Simulation summary

compound, symmetry, method, direction-averaged plasma frequency [eV]
Ni6SbTe2, No. 107, "r²SCAN+rVV10, from the Fermi surface", 3.72
Pt3Au, No. 166, "r²SCAN, from the Fermi surface", 6.81
Ta2BeB2, P4/mbm, "r²SCAN, from the Fermi surface", 5.06
Ag4Sn, No. 11, "r²SCAN+rVV10, from the Fermi surface", 6.28